## TiZrSn2Sb2 (space group P4mm)
PBEsol+DMFT results
γel: 7.356 mJ/(mol K²)

## Pd4Ni (space group #139)
PBEsol+DMFT results
γel: 43.055 mJ/(mol K²)

## γ-TiAl
PBEsol+DMFT results
γel: 5.842 mJ/(mol K²)

## HfTiV4Mo2N4 (space group #25), 1:1 superlattice
PBEsol+DMFT results
γel: 23.03 mJ/(mol K²)

## 1T-NbTe2
PBEsol+DMFT results
γel: 5.817 mJ/(mol K²)
experimental value: NbTe2 (C2/m): Sommerfeld coefficient 3 mJ/(mol K²)

## V4MnAl (110) surface (space group #123), t_film = 4.2 Å
PBEsol+DMFT results
γel: 37.938 mJ/(mol K²)

## VMo2 (space group #139)
PBEsol+DMFT results
γel: 4.215 mJ/(mol K²)

## NbRh2Al (space group #123)
PBEsol+DMFT results
γel: 5.560 mJ/(mol K²)